ZrSnO3 (space group R-3), interstitial Co
functional: the study of a defect in HSE06 (with r²SCAN+rVV10's lattice and size correction)
E_C − E_D (HSE06): 0.83 eV
acceptor transition level of the defect above the valence band maximum (HSE06): 2.15 eV
depth of the deepest CTL from the closest band edge (HSE06 hybrid functional): 0.83 eV

Mg₂PI (space group P-3m1), S_P center
functional: the study of a defect in HSE06 (with r²SCAN+rVV10's lattice and size correction)
E_C − E_D (HSE06): 0.24 eV
acceptor transition level of the defect above the valence band maximum (HSE06): 2.74 eV
depth of the deepest CTL from the closest band edge (HSE06 hybrid functional): 0.24 eV

ordered Mg₀.₁₂₅Cd₀.₈₇₅O (space group P3m1), Sb_Mg center
functional: a hydrogen-like model (on r²SCAN's band mass)
remark: a hydrogen-like estimate
E_C − E_D (HSE06): 0.02 eV

Cd2Si(P2O7)2 (space group C2/c), Bi on Cd's site
functional: the study of a defect in HSE06 (in r²SCAN's lattice)
E_C − E_D (HSE06): 1.04 eV
depth of the deepest CTL from the closest band edge (HSE06 hybrid functional): 1.04 eV